DFT results

Mn₃Cr₂V(PO₄)₆ [P1, #1] was studied in HSE06, where its magnitude of the largest Mn magnetic moment within atomic spheres equals 4.10 Bohr magnetons, its magnitude of the largest Cr magnetic moment within atomic spheres equals 2.53 Bohr magnetons and its magnitude of the largest V magnetic moment within atomic spheres equals 0.80 Bohr magnetons.
a-Sn₂₀.₈Ga₇.₉Al₇.₂O₆₄.₂ was studied in r2SCAN+rVV10 (remark: a learned potential made the glass; this method failed its lab check; its conductivities tend to be low), where its diffuson thermal conductivity (Allen-Feldman) at room temperature equals 0.848 W/m·K and its thermal diffusivity D at room temperature equals 0.339 mm²/s.